Within r2SCAN shifted to the HSE06 gap, W2O3(PO4)2 (space group Pnma) is found to have an index of refraction along a at a wavelength of 589 nm of 1.96, an index of refraction for b-polarized light (589 nm) of 1.93 and a refractive index at 589 nm for light polarized along c of 1.99.

Within r2SCAN+U shifted to the HSE06 gap, monoclinic MgFe3O13P3 (space group P21/m) is found to have a refractive index n for 589 nm light polarised at 22° to the c axis of 1.84, an index of refraction for b-polarized light (589 nm) of 1.89 and a RI at 589 nm (vibration direction 33° from a) of 1.90.

triclinic C10H8ClN3O2 (space group P-1) was studied in r2SCAN+rVV10 shifted to the HSE06 gap, where its RI at 589 nm (vibration direction 29° from a) equals 1.52, its refractive index n at 11° from [010] (λ = 589 nm) equals 1.93 and its refractive index n for 589 nm light polarised at 47° to the c axis equals 2.78.

Within r2SCAN+rVV10 shifted to the HSE06 gap, trigonal lithium cadmium scandium bromide (LiCdScBr6) (space group P-31c) is found to have a refractive index at 589 nm (E ⊥ c) of 2.05 and a refractive index at 589 nm for light polarized along c of 2.03.

NaI·2H2O (space group P-1) was studied in r2SCAN+rVV10 shifted to the HSE06 gap, where its refractive index n at 6° from [010] (λ = 589 nm) equals 1.65, its RI at 589 nm (vibration direction 20° from a) equals 1.68 and its refractive index (589 nm, nearly ⊥ ab plane) equals 1.69.

Within r2SCAN+rVV10 shifted to the HSE06 gap, orthorhombic HgRb2BrCl3 (space group Immm) is found to have an index of refraction along a at a wavelength of 589 nm of 1.84, an index of refraction for b-polarized light (589 nm) of 1.91 and a refractive index at 589 nm for light polarized along c of 1.81.

Within r2SCAN+rVV10 shifted to the HSE06 gap, C15H22O2 (space group C2) is found to have an index of refraction for b-polarized light (589 nm) of 1.64, a RI at 589 nm (vibration direction 42° from a) of 1.66 and a refractive index n for 589 nm light polarised at 33° to the c axis of 1.76.

Within r2SCAN+rVV10 shifted to the HSE06 gap, orthorhombic BeK2Po2 (space group Ibam) is found to have an index of refraction along a at a wavelength of 589 nm of 2.50, an index of refraction for b-polarized light (589 nm) of 2.54 and a refractive index at 589 nm for light polarized along c of 2.66.